Calculated properties

| Compound | Space group | Case | Theory | Remark | Result |
|---|---|---|---|---|---|
| cubic trisodium antimonide | - | p-type conduction | r2SCAN + SOC | The undoped crystal's own electrons and holes change the coefficient by 10 μV/K or more up to 10¹⁸ per cm³ at 900 K, and the second set's often at heavier doping and lower temperature too. Those values hang on the gap, and on giving electrons and holes the same relaxation time. r2SCAN usually makes a gap too narrow. HSE06 gives these bands a gap of 0.96 eV | thermopower at 600 K for a doping level of 1e+18 cm⁻³ 666 μV K⁻¹; thermopower at 600 K for a doping level of 1e+19 cm⁻³ 468 μV K⁻¹; thermopower at 600 K for a doping level of 1e+20 cm⁻³ 276 μV K⁻¹; thermopower at 600 K for a doping level of 1e+21 cm⁻³ 122 μV K⁻¹ |
| orthorhombic LaPS | Pnma, orthorhombic | electrons in the conduction band | r2SCAN + SOC | The undoped crystal's own electrons and holes change the coefficient by 10 μV/K or more up to 10¹⁸ per cm³ at 600 K and up to 10¹⁹ at 900 K, and the second set's often at heavier doping and lower temperature too. Those values hang on the gap, and on giving electrons and holes the same relaxation time. r2SCAN usually makes a gap too narrow. HSE06 gives these bands a gap of 0.73 eV | thermopower at 600 K for a doping level of 1e+18 cm⁻³ -378 μV K⁻¹; thermopower at 600 K for a doping level of 1e+19 cm⁻³ -262 μV K⁻¹; thermopower at 600 K for a doping level of 1e+20 cm⁻³ -109 μV K⁻¹ |
| monoclinic O₂ScSeY | P2₁/m, monoclinic | electrons in the conduction band | HSE06 + SOC | - | thermopower at 600 K for a doping level of 1e+18 cm⁻³ -602 μV K⁻¹; thermopower at 600 K for a doping level of 1e+19 cm⁻³ -405 μV K⁻¹; thermopower at 600 K for a doping level of 1e+20 cm⁻³ -215 μV K⁻¹; thermopower at 600 K for a doping level of 1e+21 cm⁻³ -74 μV K⁻¹ |
| tetragonal silver hexafluorotitanate | P4₂/mnm, tetragonal | p-type conduction | r2SCAN + SOC | The holes are so heavy that they may hop rather than move in bands, which the calculation assumes | thermopower at 600 K for a doping level of 1e+18 cm⁻³ 864 μV K⁻¹; thermopower at 600 K for a doping level of 1e+19 cm⁻³ 665 μV K⁻¹; thermopower at 600 K for a doping level of 1e+20 cm⁻³ 467 μV K⁻¹; thermopower at 600 K for a doping level of 1e+21 cm⁻³ 269 μV K⁻¹ |
| tetragonal InRbTe₂ | I4/mcm, tetragonal | electrons in the conduction band | r2SCAN + SOC | - | thermopower at 600 K for a doping level of 1e+18 cm⁻³ -472 μV K⁻¹; thermopower at 600 K for a doping level of 1e+19 cm⁻³ -283 μV K⁻¹; thermopower at 600 K for a doping level of 1e+20 cm⁻³ -148 μV K⁻¹; thermopower at 600 K for a doping level of 1e+21 cm⁻³ -69 μV K⁻¹ |
| orthorhombic dirubidium chromate | Pnma, orthorhombic | electrons in the conduction band | r2SCAN + SOC | The electrons are so heavy that they may hop rather than move in bands, which the calculation assumes | thermopower at 600 K for a doping level of 1e+18 cm⁻³ -811 μV K⁻¹; thermopower at 600 K for a doping level of 1e+19 cm⁻³ -613 μV K⁻¹; thermopower at 600 K for a doping level of 1e+20 cm⁻³ -414 μV K⁻¹; thermopower at 600 K for a doping level of 1e+21 cm⁻³ -215 μV K⁻¹ |
| hexagonal BeF₄KLi | P6₃, hexagonal | p-type conduction | r2SCAN + SOC | The holes are so heavy that they may hop rather than move in bands, which the calculation assumes | thermopower at 600 K for a doping level of 1e+18 cm⁻³ 865 μV K⁻¹; thermopower at 600 K for a doping level of 1e+19 cm⁻³ 667 μV K⁻¹; thermopower at 600 K for a doping level of 1e+20 cm⁻³ 468 μV K⁻¹; thermopower at 600 K for a doping level of 1e+21 cm⁻³ 268 μV K⁻¹ |
| monoclinic strontium metatantalate | C2/m, monoclinic | electrons in the conduction band | HSE06 + SOC | - | thermopower at 600 K for a doping level of 1e+18 cm⁻³ -679 μV K⁻¹; thermopower at 600 K for a doping level of 1e+19 cm⁻³ -481 μV K⁻¹; thermopower at 600 K for a doping level of 1e+20 cm⁻³ -290 μV K⁻¹; thermopower at 600 K for a doping level of 1e+21 cm⁻³ -140 μV K⁻¹ |